Simulation summary

compound, space group, case, functional, remark, result
ordered Mg0.5Cd0.5Te, "P-4m2, #115", holes, HSE06 + spin-orbit coupling, -, Seebeck coefficient S at T = 600 K and doping concentration 1e+18 cm⁻³ 601 uV/K; Seebeck coefficient S at T = 600 K and doping concentration 1e+19 cm⁻³ 404 uV/K; Seebeck coefficient S at T = 600 K and doping concentration 1e+20 cm⁻³ 215 uV/K; Seebeck coefficient S at T = 600 K and doping concentration 1e+21 cm⁻³ 78 uV/K
GePTe3, R-3, "+3% biaxial strain in the (0001) plane, other dimensions held", rVV10, -, lowest zone-center optical phonon frequency (negative if imaginary) 35.09 cm^-1
ThRb2F6, "P-62m, #189", -, GW (G0W0@r2SCAN), -, quasi-particle pole strength at the valence band top 0.80; quasiparticle weight at the conduction band minimum 0.85
Mo3Ra4O10, "Immm, #71", -, r2SCAN+U, -, volume per atom 15 Å3/atom
LiGaSi2O6, C2/c, "Sn on Ga's site, in the growth that favours it most", r2SCAN with HSE06 band edges, "The perfect crystal gains by a distortion that a defect or a carrier set off in another calculation, so it is probably unstable at 0 K, and these numbers are for the undistorted form", E_form at the VBM (q = +1) -3.27 eV; E_form at the VBM (q = 0) 2.01 eV; E_form at the VBM (q = -1) 6.87 eV
Cd3ZnSe3Te, Cm, "(010) surface, 4.3 Å film", PET-OMat-S (machine-learned potential), -, surface energy per unit area 0.2 J m⁻²
SnZnAsP, "Cc, #9", -, HSE06 + spin-orbit coupling, -, intrinsic σ/τ along the most conductive axis at 600 K 4.9e-05 ×10¹⁸ per Ω m s; intrinsic σ/τ along the most conductive axis at 900 K 0.0039 ×10¹⁸ per Ω m s; undoped σ/τ along the second-best conducting axis at 600 K 4e-05 ×10¹⁸ per Ω m s; undoped σ/τ along the second-best conducting axis at 900 K 0.0033 ×10¹⁸ per Ω m s; lowest principal conductivity over scattering time at 600 K without doping 3.5e-05 ×10¹⁸ per Ω m s; lowest principal conductivity over scattering time at 900 K without doping 0.0029 ×10¹⁸ per Ω m s
Cd2As3I, "C2/c, #15", -, r2SCAN + spin-orbit coupling, "The undoped crystal's own electrons and holes change the coefficient by 10 μV/K or more up to 10¹⁸ per cm³ at 900 K, and the second set's often at heavier doping and lower temperature too. Those values hang on the gap, and on giving electrons and holes the same relaxation time. r2SCAN usually makes a gap too narrow. HSE06 gives these bands a gap of 1.44 eV", thermoelectric power of the undoped crystal along its lowest-resistivity direction at 600 K -497 uV/K; thermoelectric power of the undoped crystal along its lowest-resistivity direction at 900 K -360 uV/K; undoped Seebeck coefficient along the second-best conducting direction at 600 K -756 uV/K; undoped Seebeck coefficient along the second-best conducting direction at 900 K -558 uV/K; Seebeck coefficient S of the undoped material at 600 K along the principal axis of lowest conductivity -178 uV/K; Seebeck coefficient S of the undoped material at 900 K along the principal axis of lowest conductivity -226 uV/K
HZnOF, "Pnma, #62", -, HSE06, -, lowest zone-center optical phonon frequency (negative if imaginary) 67.52 cm^-1
SrLi2Te2, "P-3m1, #164", -, G0W0+BSE, -, EB of the lowest-lying direct exciton 0.448 eV; spectral position of the lowest-energy bright exciton 4.144 eV; 589 nm refractive index with excitonic contributions included 2.432
Ni3MnLa2As4, "P-4m2, #115", -, r2SCAN, -, centroid of the occupied Ni 3d PDOS (EF = 0) -2.09 eV; As 4s electron count per atom (filled states) 1.6; centroid of the occupied As 4s PDOS (EF = 0) -11.76 eV; As 4p electron count per atom (filled states) 3.7; centroid of the occupied As 4p PDOS (EF = 0) -4.07 eV
CuMgS2O8, "P2_1/c, #14", -, r2SCAN+U, -, Néel point 12 K; T_ord (mean field) 25 K; Weiss temperature θW -26 K; bandwidth of the spin-wave dispersion 13 meV; spin-wave velocity vsw (maximum) 8.3 km s⁻¹; min. magnon speed 0.53 km s⁻¹
3C-SiC(110) contacted by HfSi, -, -, r2SCAN, -, interfacial energy 2.67 J m⁻²
Pb2Zn3P2O14Te2, "P2_1/c, #14", -, r2SCAN, -, valence-band separation Ev1 − Ev2 0.00 eV
HfZrO4, Pc, "Si on Hf's site next to interstitial O, an ordered alloy", HSE06, the host may rearrange around O_i(+2), pairing energy for Fermi level at the host's own trapped hole's level (> 0 is attractive) 0.85 eV
K3B5O8(OH)2, Fdd2, -, r2SCAN shifted to the HSE06 gap, -, direct absorption edge (α = 1 μm⁻¹) 7.48 eV; theoretical onset energy in excess of the band gap Eg 0.79 eV; direct absorption edge (α = 10 μm⁻¹) 8.69 eV; direct contribution to the absorption coefficient at 589 nm 0.00 per μm; η_max of an ideal 0.5 μm thick solar cell (direct transitions only) 0.0 %
FeScC2, "Amm2, #38", -, PBEsol, doubtful, total magnetic moment per atom 0.2 μB/atom
Al2Ru3Pr5, "I2_13, #199", -, r2SCAN, -, unscreened intraband plasma energy 1.92 eV; lowest plasmon energy 13.06 eV; absorptance averaged over the solar spectrum in the opaque limit 43 %; T_vis of a 10 nm film 16 %; absorptive part ε2 of the interband dielectric function averaged from 800 to 2500 nm 34
PuAgRbTe2S, "P2_1/m, #11", -, HSE06, -, theoretical band gap 0.0 eV
Mn2NdGe2, "I4/mmm, #139", -, r2SCAN, 4f levels left out, theoretical band gap 0.0 eV
Ni4HgTl3O14, "R-3m, #166", -, r2SCAN, -, density ρ 9.03 g/cm^3; energy relative to the most stable decomposition products 40 meV/atom; cohesive energy 3.72 eV atom⁻¹
AlIn2N3, "Cmc2_1, #36", "point defect N_In, chemical potentials set by the host's decomposition products", r2SCAN with HSE06 band edges, -, energy of defect formation with the Fermi level at the gap centre 6.74 eV
CuPt-ordered GaAlAs2, R3m, (01-15) surface, r2SCAN+rVV10, may be polar, surface energy per unit area 1.2 J m⁻²
CsCuRuF6, C2/c, -, r2SCAN, -, Cs 5p electron count per atom (filled states) 6.0; DOS-weighted average of E − E_VBM over occupied Cs 5p states -8.10 eV; Cu 3d electron count per atom (filled states) 9.2; DOS-weighted average of E − E_VBM over occupied Cu 3d states -2.60 eV; Ru 4d electron count per atom (filled states) 6.0; DOS-weighted average of E − E_VBM over occupied Ru 4d states -2.55 eV